Crystal; Symmetry; System; Functional; Remark; Result
Pb9SeTe2; C2/m, monoclinic; -; DFT-PBEsol; doubtful: it relaxed to a cell whose proportions differ from the given one's by over 8%; average volume per atom 31.3 Å3/atom
ClO2Rb; Cmcm, orthorhombic; under biaxial strain of +1% in the (001) plane, other dimensions fixed; r2SCAN+D4; -; "lowest optical-branch frequency at the BZ center (negative for an imaginary mode) 25.14 cm^-1; average ε_∞ 2.451; directionally averaged long-wavelength refractive index 1.566"
PuRbRhS3; P21/m, monoclinic; -; r2SCAN+rVV10; -; enthalpy of formation -1.38 eV per atom
F5SbSr; Pbcm, orthorhombic; -; DFT (r2SCAN); -; "slope of E_g versus pressure -8.7 meV/GPa; computed band gap volume deformation potential 0.39 eV; computed volume deformation potential of the minimum direct band gap -0.77 eV; bulk modulus −V(∂P/∂V) 44.2 GPa"
Sc2SiZn3; Fmmm, orthorhombic; -; hybrid DFT (HSE06); -; N(E) within ~0.4 eV of E_F 0.439 states/eV per atom
MnNi3Se2Te2; Cmm2, orthorhombic; -; DFT (LDA); doubtful: it includes the strain energy of another functional's geometry; enthalpy of formation -0.16 eV per atom
cubic ZrO2(110) grown on orthorhombic BiVO4(010); -; -; r2SCAN+rVV10 with HSE06 band edges; -; "band offset VBM(film) − VBM(substrate) 0.464 eV; band offset CBM(film) − CBM(substrate) 1.91 eV"
Al2CoFeHf2Rh2; P-4m2, tetragonal; -; r2SCAN+SOC; -; "Co orbital magnetic moment (spin quantization axis along c) 0.046 μB; orbital contribution to the Co magnetic moment with spins oriented along the a axis 0.047 μB"
CaGaN; P4/nmm, tetragonal; dilute Ta dopant; DFT (r2SCAN); "it replaces Ca; with a chemical potential of -1.28 eV for the replaced atom"; heat of solution with respect to the pure elemental solute -2.23 eV
HfOSc2V; P4/mmm, tetragonal; -; DFT-PBEsol; not the ground state; lowest optical-branch frequency at the BZ center (negative for an imaginary mode) 117.2 cm^-1
AuScS2; R3m; -; DFT (r2SCAN); -; effective mass of electrons 0.47 m₀
LaMg3Ru; P21/m, monoclinic; -; DFT (r2SCAN); -; "Drude plasma energy ħΩ_p 2.73 eV; Fermi-surface rms average of v_F 3.44 ×10⁵ m/s; figure of merit ρ_0λ 25.1 ×10⁻¹⁶ Ω m²; minimum plasma frequency 2.23 eV; maximum plasma frequency 3.01 eV; figure of merit ρλ along the optimal transport axis 21.2 ×10⁻¹⁶ Ω m²"
B7MoTb3; Cmcm, orthorhombic; -; DFT (r2SCAN); -; average volume per atom 12.1 Å3/atom
c-indium sesquioxide; -; F_{O}–V_{In}; DFT (r2SCAN); -; binding energy of the complex (energy released on pairing) for (F_{O}–V_{In})^2- from F_{O}^+ + V_{In}^3- 1.72 eV
SrAgZn11; C2/m; -; DFT (r2SCAN); -; enthalpy of formation -0.12 eV per atom
Ca3K2O10Si3; C2/c, monoclinic; -; hybrid DFT (HSE06); -; "computed lowest direct bandgap 6.71 eV; computed SOC-corrected band gap 6.69 eV"
BaSe4Sm2; Pnma, orthorhombic; -; r2SCAN+rVV10; 4f levels left out; computed lowest direct bandgap 1.65 eV
PbN2Cl2; C2/m; -; r2SCAN+rVV10; -; "mean Bader charge on lead atoms 1.34 e; mean Bader charge on nitrogen atoms -0.01 e; mean Bader charge on chlorine atoms -0.66 e"
Br4I2PdRb2; I4/mmm, tetragonal; electron transport; HSE06+SOC; -; "Seebeck coefficient S at T = 900 K and doping concentration 1e+18 cm⁻³ -535 uV/K; Seebeck coefficient S at T = 900 K and doping concentration 1e+19 cm⁻³ -395 uV/K; Seebeck coefficient S at T = 900 K and doping concentration 1e+20 cm⁻³ -213 uV/K; Seebeck coefficient S at T = 900 K and doping concentration 1e+21 cm⁻³ -62 uV/K"
rock-salt magnesium selenide; Fm-3m, cubic; -; DFT (r2SCAN); -; "magnesium phonon band centre 201 cm^-1; selenium phonon band centre 133 cm^-1"
Cu8Pt2Rh; C2/m, monoclinic; -; DFT (r2SCAN); -; "unscreened Drude ħω_p 4.23 eV; minimum unscreened ħω_p over polarizations 3.65 eV; plasmonic quality factor −ε_1/ε_2 at 633 nm 0.53; solar-weighted absorptance of an optically thick sample 34 %; daylight transmittance of a 10 nm film 23 %; spectral width of the indefinite-permittivity range 0.00 eV"
RuSZr6; P-1, triclinic; -; PET-OMat-S (machine-learned potential); -; average volume per atom 21.2 Å3/atom
HfMnS6Sc2; R3, rhombohedral; at a temperature of 300 K; DFT (r2SCAN); -; "median mean free path of heat carriers 37 nm; median heat-carrier speed 2.6 km s⁻¹; median phonon lifetime (heat-carrying modes) 12 ps"
CrTiTaO6; P42nm; -; r2SCAN+U; -; average volume per atom 10.7 Å3/atom